r2SCAN meta-GGA predicts that monoclinic Ga7BN8 (Cm) has an electron–LO-phonon coupling constant α_e of 0.524, an electron polaron binding energy of 48 meV, a conduction-band polaron mass of 0.25 m₀, a hole Fröhlich parameter α_h of 1.33, an E_b (hole polaron) of 124 meV and an effective mass of the hole polaron of 2.2 m₀. r2SCAN meta-GGA gives rhombohedral MgGa2SnO6 (R3) an electron–LO-phonon coupling constant α_e of 1.26, an electron polaron binding energy of 98 meV, a conduction-band polaron mass of 0.35 m₀ and an effective longitudinal optical phonon frequency of 77 meV. r2SCAN+rVV10 and r2SCAN gives tetragonal Cu2WS4 (copper tungsten sulfide) (P-42m) an electron–LO-phonon coupling constant α_e of 0.165, an electron polaron binding energy of 7.7 meV, a conduction-band polaron mass of 1.1 m₀, a hole Fröhlich parameter α_h of 0.169, an E_b (hole polaron) of 7.8 meV and an effective mass of the hole polaron of 1.1 m₀. r2SCAN meta-GGA predicts that monoclinic RhV3O9 (C2/c) has an electron–LO-phonon coupling constant α_e of 0.977, an electron polaron binding energy of 91 meV, a conduction-band polaron mass of 1.5 m₀ and an effective longitudinal optical phonon frequency of 92 meV. r2SCAN meta-GGA gives monoclinic Cu3POSe3 (Cm) an electron–LO-phonon coupling constant α_e of 0.338, an electron polaron binding energy of 8.7 meV, a conduction-band polaron mass of 0.26 m₀, a hole Fröhlich parameter α_h of 0.547, an E_b (hole polaron) of 14 meV and an effective mass of the hole polaron of 0.67 m₀. r2SCAN meta-GGA predicts that hexagonal Ba3MgTiWO9 (P63mc) has an electron–LO-phonon coupling constant α_e of 3.55, an electron polaron binding energy of 217 meV, a conduction-band polaron mass of 3.0 m₀ and an effective longitudinal optical phonon frequency of 58 meV. r2SCAN meta-GGA predicts that pyrite-type tin(IV) oxide (Pa-3) has an electron–LO-phonon coupling constant α_e of 1.09, an electron polaron binding energy of 63 meV, a conduction-band polaron mass of 0.22 m₀, a hole Fröhlich parameter α_h of 4.88, an E_b (hole polaron) of 299 meV and an effective longitudinal optical phonon frequency of 57 meV. r2SCAN+rVV10 and r2SCAN predicts that monoclinic Tl2CS3 (thallous thiocarbonate) (C2/c) has an electron–LO-phonon coupling constant α_e of 2.14, an electron polaron binding energy of 38 meV, a conduction-band polaron mass of 1.0 m₀ and an effective longitudinal optical phonon frequency of 17 meV. r2SCAN meta-GGA predicts that Y2O2(SO4) (C2/c) has an electron–LO-phonon coupling constant α_e of 3.58, an electron polaron binding energy of 225 meV, a conduction-band polaron mass of 2.7 m₀, a hole Fröhlich parameter α_h of 6.51 and an effective longitudinal optical phonon frequency of 60 meV. r2SCAN+rVV10 and r2SCAN predicts that trigonal SrAg2(CO3)2 (P-3) has an electron–LO-phonon coupling constant α_e of 2.94, an electron polaron binding energy of 126 meV, a conduction-band polaron mass of 1.2 m₀, a hole Fröhlich parameter α_h of 7.35 and an effective longitudinal optical phonon frequency of 42 meV. r2SCAN+rVV10 and r2SCAN gives orthorhombic MgCl2·H2O (Pnma) an electron–LO-phonon coupling constant α_e of 2.31, an electron polaron binding energy of 114 meV, a conduction-band polaron mass of 0.63 m₀ and an effective longitudinal optical phonon frequency of 48 meV. r2SCAN+rVV10 and r2SCAN predicts that Ba(AsF6)2 (P1) has an electron–LO-phonon coupling constant α_e of 5.67 and an effective longitudinal optical phonon frequency of 34 meV.